DFT results

Calculations on rock-salt titanium nitride (Fm-3m, #225) (under +1.2% shear between [001] and [110]) with AM05 yield a DOS near E$_F$ (about ±0.2 eV) of 0.402 states/eV per atom, an average Fermi velocity of 7.267 10⁵ m/s, a directionally averaged bare plasma frequency of 7.883 eV, a product of resistivity and electron mean free path, averaged over directions of 5.948 10⁻¹⁶ Ω m², an energy relative to the unstrained structure of 0.731 meV/atom and a σ$_{shear}$ of 2.049 GPa. Experiment gives unstrained TiN (Fm-3m) a plasma energy of 7 eV.
With r²SCAN, we obtain for Ag$_3$S$_2$ (Fdd2, #43) an average Bader volume of Ag of 19.5 Å³ and an average Bader volume of S of 21.3 Å³.
With r²SCAN+U, we obtain for LaCo3O6 (C2/m) (at 600 K) a median mean free path of heat-carrying phonons of 14 nm, a median group velocity of heat-carrying phonons of 4.1 km s⁻¹ and a median τ of heat-carrying phonons of 3.2 ps.
Calculations on the TaRu(101)/Bi$_2$OS$_2$(001) interface with r²SCAN+rVV10 yield a minimum atom–atom distance between film and substrate of 2.33 angstrom and an interface dipole potential step ΔV of 0.592 eV.
Calculations on Cs$_2$(O$_2$)(OH) (Fmmm, #69) with r²SCAN yield an electron occupation of the 5p subshell per cesium atom of 5.9, a normalized first moment of the occupied Cs 5p projected density of states about the VBM of -8.24 eV, an electron occupation of the 2p subshell per oxygen atom of 4.6, a normalized first moment of the occupied O 2p projected density of states about the VBM of -3.48 eV, an electron occupation of the 1s subshell per hydrogen atom of 0.3 and a normalized first moment of the occupied H 1s projected density of states about the VBM of -5.02 eV.
Calculations on $\mathrm{F_{O}}$ in strontium gallate (P2$_1$/c, #14) (crystallographic site 4e at (0.19, 0.72, 0.42), synthesis conditions most favoring the defect) with r²SCAN with HSE06 band edges yield a formation energy in the +1 charge state with the Fermi level at the valence band maximum of -2.18 eV, a formation energy in the 0 charge state with the Fermi level at the valence band maximum of 1.56 eV and a formation energy in the -1 charge state with the Fermi level at the valence band maximum of 5.89 eV.
Calculations on $\mathrm{Sr_{K}}$ in potassium telluride (Fm-3m, #225) with r²SCAN+rVV10 with HSE06 band edges yield a (+/0) donor level above the valence band of 2.85 eV and a (+/0) donor level below the conduction band of 0.14 eV.
With GGA-PBEsol, we obtain for InAsS (P2$_1$/m, #11) an E$_{form}$ of -0.35 eV atom⁻¹.
Calculations on CaZn$_3$Al$_4$ (P4/mmm, #123) with r²SCAN yield a ⟨ε$_2$^inter⟩ (800–2500 nm) of 29.
With r²SCAN, we obtain for MgTi$_4$Co$_5$ (P4/mmm, #123) a μ_Mg of -0.07 μ_B.
Calculations on N on S's site in AgInTeS (Cc) (in the growth that favours it most) with r²SCAN+rVV10 with HSE06 band edges yield a midgap formation energy of 3.02 eV.
With r²SCAN+rVV10, we obtain for Mn$_2$CrSe$_6$ (C2/m, #12) a μ_Mn of 3.22 μ_B and a μ_Cr of 2.77 μ_B.
With r²SCAN, we obtain for AlAm$_3$O$_5$ (I4/mcm, #140) a total spin moment (SOC included) of 19.55 μB per formula unit.
Calculations on CoC$_4$N$_2$H$_4$Cl$_2$ (Cmmm, #65) with HSE yield an optical dielectric constant of 3.26, an optical index n of 1.81, a Δn of 0.198, a sub-gap reflectivity R of 0.082 and an electronic polarisability of 15.0 Å³ per formula unit.
With r²SCAN+U+rVV10, we obtain for CsW$_3$Cl$_9$ (P-3, #147) an elastic stiffness constant C$_{15}$ of -3.8 GPa.
Calculations on Dy$_2$Ni$_{12}$P$_7$ (P-6, #174) with r²SCAN yield a ρλ product along the least favorable axis of 59.7 ×10⁻¹⁶ Ω m².